Simulation summary

We ran RPBE on rubidium-intercalated graphite (RbC8) and found that its unit cell volume is 1014 Å³ and its number of atoms in the cell is 72.
When Hf4Al2CN (P-3m1) is calculated with r2SCAN meta-GGA, the unit cell volume is 128.5 Å³ and the number of formula units Z is 1.
When Rb2HOCl (P21/m) is calculated with r2SCAN meta-GGA, the unit cell volume is 241.8 Å³ and the number of atoms in the cell is 10.
When ZnAlInO4 (R3m) is calculated with SevenNet-0 (machine-learned potential), the unit cell volume (hexagonal axes) is 244.8 Å³ and the number of atoms in the cell is 21.
We ran SevenNet-0 (machine-learned potential) on Pb4S3Se (Pmmm) and found that its unit cell volume is 222.8 Å³, its number of formula units Z is 1 and its volume per atom is 27.85 Å³.
We ran r²SCAN+D3(BJ) on C7H3IN4 (P21) and found that its unit cell volume (30 atoms) is 392.5 Å³.
We ran r2SCAN meta-GGA on CoNa2Se2 (Ibam) and found that its unit cell volume is 456.0 Å³ and its number of formula units Z is 4.
We ran BEEF-vdW on pyrite-type NiS2 (Pa-3) and found that its unit cell volume (12 atoms) is 186.6 Å³ and its volume per atom is 15.55 Å³.
When La2OS2 (Cmc21) is calculated with r2SCAN meta-GGA, the unit cell volume (Z = 4) is 463.3 Å³ and the volume per atom is 23.17 Å³.
We ran PBE+D3(BJ) on WSSe (R3m) and found that its unit cell volume (hexagonal axes) is 166.5 Å³, its number of formula units Z is 3 and its volume per atom is 18.51 Å³.
We ran r2SCAN meta-GGA on Ir2CoMo (Ama2) and found that its unit cell volume (Z = 4) is 218.6 Å³ and its volume per atom is 13.66 Å³.
We ran r2SCAN meta-GGA on cubic AgRb2SbCl6 and found that its unit cell volume is 1196 Å³ and its number of atoms in the cell is 40.
We ran r2SCAN meta-GGA on Mg4Ca3SrSi8O24 (P2) and found that its unit cell volume is 445.2 Å³ and its number of formula units Z is 1.
We ran r2SCAN meta-GGA on ε-W2C and found that its unit cell volume (Z = 3) is 112.2 Å³.
When Pd6Cu3AgSb2 (Cm) is calculated with PET-OMAD-S (machine-learned potential), the unit cell volume (24 atoms) is 358.4 Å³.
We ran PET-OMAD-S+D3(BJ) (machine-learned potential) on wurtzite CuCl (P63mc) and found that its unit cell volume is 71.38 Å³ and its number of formula units Z is 2.
We ran r²SCAN+rVV10 on SrAgTeF (P4/nmm) and found that its unit cell volume (Z = 2) is 178.1 Å³.
When Tl6SeI4 (P4/mnc) is calculated with revTPSS, the unit cell volume (Z = 2) is 830.5 Å³.
When W (Im-3m) is calculated with GGA-PBEsol, the unit cell volume is 31.40 Å³, the number of atoms in the cell is 2 and the volume per atom is 15.70 Å³.
When Be3Bi2Cl12 (Amm2) is calculated with rev-vdW-DF2, the unit cell volume (Z = 4) is 1843 Å³.
When Cr2SeSCl2 (Pmm2) is calculated with r²SCAN+rVV10, the unit cell volume (Z = 1) is 123.9 Å³ and the volume per atom is 20.65 Å³.
When NdO (Fm-3m) is calculated with GGA-PBE, the unit cell volume (8 atoms) is 127.6 Å³ and the volume per atom is 15.95 Å³.
We ran HSE06 hybrid DFT on ZrTaIrSi2 (F222) (remark: doubtful: it relaxed to a cell whose proportions differ from the given one's by over 8%) and found that its unit cell volume is 332.8 Å³ and its number of formula units Z is 4.
When PbSb2Te4 (I-4m2) is calculated with PET-OMat-S (machine-learned potential), the unit cell volume is 496.7 Å³ and the number of formula units Z is 2.
We ran DFT-LDA on hexagonal close-packed Y and found that its unit cell volume (2 atoms) is 59.68 Å³.
We ran GGA-PBEsol on SnGeN2 (Ima2) and found that its unit cell volume (16 atoms) is 220.3 Å³.
When delta-Ni2Al3 (P-3m1) is calculated with GGA-PBEsol, the unit cell volume (Z = 1) is 67.48 Å³.
When Bi6As10O23 (P1) is calculated with r2SCAN meta-GGA, the unit cell volume (Z = 1) is 633.8 Å³.
When Fe8Al4C (Pmm2) is calculated with r2SCAN meta-GGA, the unit cell volume is 156.0 Å³ and the number of atoms in the cell is 13.
We ran r2SCAN meta-GGA on HgAlSiO5H (Pnma) and found that its unit cell volume (36 atoms) is 352.4 Å³.
When Al2NP (R3m) is calculated with GGA-PBEsol, the unit cell volume (hexagonal axes) is 179.5 Å³ and the number of atoms in the cell is 12.
When SnTm2S5 (Imm2) is calculated with HSE06 hybrid DFT, the unit cell volume is 409.6 Å³ and the number of atoms in the cell is 16.